Simulation summary

BEEF-vdW predicts that Li2ReBr4Cl2 in P-1 (remark: not the ground state) has a conventional cell volume (9 atoms) of 239.7 Å³.
EAM (force field) gives Fe₂Pt₃Ni₃ in Pmmm, #47 a conventional cell volume (8 atoms) of 97.09 Å³.
EAM (force field) predicts that Ta₂Co₃Al in Cmmm, #65 has a conventional cell volume (12 atoms) of 168.3 Å³ and a volume per atom of 14.02 Å³.
PET-OMat-S (machine-learned potential) gives ZrTi₄V₂N₇ in R3m, #160 a conventional cell volume (hexagonal axes, Z = 3) of 408.3 Å³.
PBEsol gives cuprite (Cu₂O) a conventional cell volume (6 atoms) of 75.36 Å³.
LDA predicts that M'-YTaO₄ has a conventional cell volume (Z = 2) of 141.1 Å³.
r²SCAN gives Ba₂SrIn₃ in P3̄m1, #164 a conventional cell volume of 222.2 Å³ and a number of atoms in the cell of 6.
MACE-MPA-0 (machine-learned potential) gives Ta₃WMo₂ in P4/mmm, #123 a conventional cell volume of 101.7 Å³ and a number of atoms in the cell of 6.
SevenNet-l3i5 (machine-learned potential) gives InGa₄As₅ in I4̄m2, #119 a conventional cell volume of 498.6 Å³ and a number of formula units Z of 2.
r²SCAN predicts that In4SbP3 in Pm-3m has a conventional cell volume of 182.4 Å³ and a number of formula units Z of 1.
PET-MAD-S 1.6 (machine-learned potential) gives LaHf in Pm3̄m, #221 a conventional cell volume of 56.00 Å³ and a number of formula units Z of 1.
MS2 gives Sc2YAlSi4O14 in C2 a conventional cell volume of 500.7 Å³ and a number of atoms in the cell of 44.
r2SCAN+rVV10 predicts that In₃AsS₃ in Cm, #8 has a conventional cell volume of 366.8 Å³ and a number of atoms in the cell of 14.
LDA gives Sr₂PbSnO in P4/mmm, #123 a conventional cell volume of 123.3 Å³ and a number of formula units Z of 1.
r²SCAN predicts that Sr₂CrRuO₆ in Cmc2₁, #36 has a conventional cell volume (Z = 4) of 492.4 Å³.
PBEsol gives YCo₂Ge₂ in I4/mmm, #139 a conventional cell volume of 152.5 Å³ and a number of formula units Z of 2.
PET-OMAD-S (machine-learned potential) predicts that AuAg₂In in P3̄m1, #164 has a conventional cell volume (4 atoms) of 72.53 Å³ and a volume per atom of 18.13 Å³.
r²SCAN predicts that Ba₃Ce₄O₉ in R3, #146 has a conventional cell volume (hexagonal axes) of 911.0 Å³ and a number of atoms in the cell of 48.
r²SCAN predicts that CsAgF₃ in I4/mcm, #140 has a conventional cell volume of 349.9 Å³ and a number of atoms in the cell of 20.
HSE06 predicts that hexagonal LaCl3 in P63/m has a conventional cell volume of 216.3 Å³, a number of atoms in the cell of 8 and a volume per atom of 27.04 Å³.
r²SCAN gives TmScPt in I4/mmm, #139 a conventional cell volume (12 atoms) of 265.8 Å³.
r²SCAN gives CuMg₅ in P4/mmm, #123 a conventional cell volume (Z = 1) of 120.4 Å³.
LDA predicts that BeAuVO₄ in I4̄, #82 has a conventional cell volume of 171.3 Å³ and a number of atoms in the cell of 14.
PBEsol gives ordered In₀.₇₅Al₀.₂₅P₀.₅Sb₀.₅ in Pmm2, #25 a conventional cell volume of 226.3 Å³ and a number of atoms in the cell of 8.
PBEsol gives YAl₂ in Fd3̄m, #227 a conventional cell volume (Z = 8) of 475.5 Å³.
r2SCAN+rVV10 gives Cs₂PdSe₈ in I4₁/acd, #142 a conventional cell volume (Z = 8) of 2890 Å³.
r²SCAN predicts that W2Ni2BeSi in Cmcm has a conventional cell volume (24 atoms) of 278.2 Å³.
r²SCAN gives YB3O6 in P63/m a conventional cell volume of 306.8 Å³ and a number of atoms in the cell of 20.
r²SCAN gives Ba₂SrI₆ in P6̄2m, #189 a conventional cell volume (9 atoms) of 368.8 Å³ and a volume per atom of 40.98 Å³.
PET-OMat-S (machine-learned potential) gives CsVBr₆ in F4̄3m, #216 a conventional cell volume of 1302 Å³, a number of atoms in the cell of 32 and a volume per atom of 40.70 Å³.
B3LYP gives Ca₇Zn₂₄PtO₃₂ in P1, #1 a conventional cell volume (64 atoms) of 860.2 Å³.
PET-OMAD-S+D3(BJ) (machine-learned potential) gives As4S3Te3 in Cm a conventional cell volume of 443.3 Å³ and a number of formula units Z of 2.